Computed values

Within r2SCAN meta-GGA, monoclinic Au2AsP2 in No. 12 is found to have a unit-cell volume (20 atoms) of 401.6 Å³.

MnGeTeO6 in P312 was studied in r2SCAN+U, where its conventional cell volume (9 atoms) equals 102.1 Å³ and its volume per atom equals 11.35 Å³.

Within PET-OMAD-S (machine-learned potential), cubic Mg3CTe in No. 221 is found to have a unit cell volume (Z = 1) of 88.89 Å³ and a volume per atom of 17.78 Å³.

monoclinic Pt3Se4Te2 in No. 12 was studied in DFT (PBEsol) (remark: doubtful: it relaxed to a cell whose proportions differ from the given one's by over 8%), where its unit cell volume equals 394.3 Å³, its number of atoms in the cell equals 18 and its volume per atom equals 21.91 Å³.

Within r2SCANh, Sr2ZnWO6 in P21/c is found to have a volume of the conventional unit cell of 248.4 Å³, a number of formula units Z of 2 and a volume per atom of 12.42 Å³.

Within DFT (PBEsol), Gd3SnC in Pm-3m is found to have a volume of the unit cell (5 atoms) of 116.2 Å³ and a volume per atom of 23.23 Å³.

CrMo3Fe2 in Amm2 was studied in r2SCAN meta-GGA (remark: doubtful), where its volume of the conventional unit cell equals 165.3 Å³ and its number of atoms in the cell equals 12.

Within PET-MAD-S 1.6 (machine-learned potential), Rb2TaCl6 in Fm-3m is found to have a cell volume of 1018 Å³, a number of formula units Z of 4 and a volume per atom of 28.27 Å³.

Within DFT (PBEsol), rhombohedral Zn4Hf3ZrO12 in No. 146 is found to have a cell volume V (hexagonal axes, 60 atoms) of 688.1 Å³.

Within r2SCAN meta-GGA, orthorhombic Sn2O(PO4)2 in No. 62 is found to have a cell volume V (52 atoms) of 740.0 Å³.

TiSi3C4 in P-4m2 was studied in r2SCAN meta-GGA, where its unit cell volume equals 88.17 Å³ and its number of formula units Z equals 1.

trigonal La3BiTe2 in No. 164 was studied in r2SCAN+rVV10, where its unit cell volume (6 atoms) equals 207.6 Å³.

LaPdPtAl2 in P4/nmm was studied in r2SCAN meta-GGA, where its unit cell volume equals 195.9 Å³ and its number of formula units Z equals 2.

Within B3LYP, tetragonal InAlP2 in No. 122 is found to have a unit cell volume of 377.8 Å³ and a number of formula units Z of 4.

Ca12Mg7 in Im-3 was studied in r2SCAN meta-GGA, where its conventional cell volume (38 atoms) equals 1358 Å³.

monoclinic Sn3Se2S in No. 11 was studied in vdW-DF-cx, where its unit cell volume equals 303.0 Å³ and its number of formula units Z equals 2.

MoRh in Cmmm was studied in r2SCAN meta-GGA, where its conventional cell volume equals 57.95 Å³ and its number of atoms in the cell equals 4.

Cu2CdSiSeS3 in Cm was studied in r2SCAN meta-GGA, where its unit cell volume (16 atoms) equals 317.1 Å³ and its volume per atom equals 19.82 Å³.

rhombohedral Rh2Pt in No. 155 was studied in DFT (PBEsol), where its conventional cell volume (hexagonal axes) equals 255.3 Å³, its number of formula units Z equals 6 and its volume per atom equals 14.18 Å³.

Within DFT (PBEsol), tetragonal Ta2TiVN4 in No. 99 is found to have a cell volume V (Z = 1) of 78.40 Å³.

Within MACE-MPA-0 (machine-learned potential), TaNbP2 in P-6m2 is found to have a volume of the conventional unit cell (4 atoms) of 61.92 Å³.

Within PET-OMat-S (machine-learned potential), tetragonal HfIn2Sn in No. 119 is found to have a cell volume of 184.9 Å³, a number of atoms in the cell of 8 and a volume per atom of 23.11 Å³.

Cu2S in Pn-3m was studied in revPBE, where its volume of the unit cell equals 124.4 Å³ and its number of formula units Z equals 2.

Within r2SCAN+rVV10, AgCdInSe3 in I-42d is found to have a unit cell volume (48 atoms) of 1337 Å³ and a volume per atom of 27.85 Å³.

Within r2SCAN+rVV10, trigonal Na2CdSe2 in No. 156 is found to have a cell volume V (5 atoms) of 122.8 Å³.

Within PET-OMAD-S+D3(BJ) (machine-learned potential), trigonal MgZn2O3 in No. 156 is found to have a unit-cell volume of 139.4 Å³, a number of formula units Z of 2 and a volume per atom of 11.62 Å³.

trigonal Cr2Si in No. 164 was studied in r2SCAN meta-GGA, where its volume of the conventional unit cell equals 71.88 Å³ and its number of atoms in the cell equals 6.

orthorhombic C3H5N3O8 in No. 36 was studied in rVV10, where its cell volume V (76 atoms) equals 761.7 Å³.

Within rev-vdW-DF2, monoclinic HfTiZr2Se2O10 in No. 8 is found to have a volume of the unit cell of 418.6 Å³, a number of atoms in the cell of 32 and a volume per atom of 13.08 Å³.

Ti2AgCu in P4mm was studied in DFT (PBE), where its unit cell volume (4 atoms) equals 63.52 Å³.

Within r2SCAN meta-GGA, tetragonal Zr2PdCu3In2 in No. 115 is found to have a cell volume V (8 atoms) of 133.6 Å³.

Within r2SCAN meta-GGA, Au3Sb in Cmcm is found to have a conventional cell volume (Z = 4) of 317.1 Å³ and a volume per atom of 19.82 Å³.